Computed values

orthorhombic CoNiPt2 [Pmmm] by DFT-r2SCAN -> mass per unit volume 15.9 g/cm3
perovskite potassium vanadium trifluoride [Pm-3m] by r²SCAN+U -> mass per unit volume 3.45 g/cm3, E_hull (compound itself excluded from the hull) -22 meV/atom
Ba3PdO4 [Pnma] by r²SCAN+rVV10 -> mass per unit volume 6.78 g/cm3, E_hull (compound itself excluded from the hull) 61 meV/atom, cohesive energy Ec 5.15 eV atom⁻¹
glassy SiZrOxNy (Si:Zr = 86:14, O:N = 45:55) by r²SCAN+rVV10 (remark: a learned potential made the glass) -> mass density ρm 3.218 g/cm3, Young's modulus (Y) 166.507 GPa, mean cationic coordination number ⟨CN⟩ 4.226, bond length averaged over all bonds 1.784 Å, formation energy relative to the pure elements -1.917 eV atom⁻¹